First-principles data

r2SCAN with HSE06 band edges gives a Vac_{O} center in trigonal diyttrium dioxide sulfide an unpaired electron count at charge +2 of 0.00, an unpaired electron count at charge +1 of 1, an unpaired electron count at charge 0 of 0.00 and an unpaired electron count at charge -1 of 1.
phonons alone in PBEsol, at 300 K predicts that Mg2BC in R3m, no. 160 has an electron λ_mfp(300 K) of 12.3 nm.
DFT (r2SCAN) gives Zr3Ca2O8 in C2/m, no. 12 (at 300 K) a lattice thermal conductivity κ_L of an individual 100 nm crystallite along the a axis of 3.0 W/(m K), a grain-interior phonon thermal conductivity parallel to b at 100 nm grain size of 4.5 W/(m K) and a single-grain lattice thermal conductivity κ_l (c axis, 100 nm grain) of 4.8 W/(m K).
r2SCAN+rVV10 gives Bi2Sn4Sb in R-3m, no. 166 a density of states at the Fermi energy including spin-orbit interaction of 0.40 per eV per atom.
DFT (r2SCAN) predicts that Rb2Mo2O7 in Ama2 has a bulk elastic modulus of 28 GPa.
r2SCAN+rVV10 gives CsTlPaBr6 in P-31c a spontaneous magnetization of 0.032 T.
HSE06 with spin–orbit coupling predicts that valence-band holes in AlSiS in R-3m, no. 166 has a Seebeck coefficient (1e+18 cm⁻³ doping, 900 K) of 620 uV/K, a Seebeck coefficient (1e+19 cm⁻³ doping, 900 K) of 422 uV/K, a Seebeck coefficient (1e+20 cm⁻³ doping, 900 K) of 224 uV/K and a Seebeck coefficient (1e+21 cm⁻³ doping, 900 K) of 51 uV/K.
DFT (r2SCAN) predicts that Au3RhCa4 in R-3m, no. 166 has a Drude plasma energy ħΩ_p of 5.56 eV, an RMS Fermi velocity of 6.86 ×10⁵ m/s, a resistivity–mean free path product (ρλ) of 12.3 ×10⁻¹⁶ Ω m², a smallest principal plasma frequency of 5.47 eV, a maximum Drude plasma frequency of 5.60 eV and a resistivity × MFP along the best axis of 12.2 ×10⁻¹⁶ Ω m².
hybrid DFT (HSE06) gives AlCu2Ni in F-43m, no. 216 a single-crystal elastic constant C44 of 109.1 GPa and a Voigt-Reuss-Hill Poisson ratio ν_VRH of 0.374.
hybrid DFT (HSE06) predicts that Rb2GeBr2I2 in I4/mmm, no. 139 (+2% biaxial strain in the (001) plane) has a volume per atom of 41.7 Å^3/atom.
DFT (r2SCAN) predicts that IrRh2O6 in Pnnm, no. 58 has a V_zz(Rh) of 5.36 ×10²¹ V/m² and an electric field gradient asymmetry η at the rhodium nucleus of 0.87.
DFT (r2SCAN) predicts that Ir4Sr3Ge4 in Immm, no. 71 has a σ_abs/V for a small spherical nanoparticle in water at λ = 400–700 nm of 19 μm²/μm³ and a σ_abs/V for a small spherical nanoparticle in water at λ = 700–1350 nm of 5.3 μm²/μm³.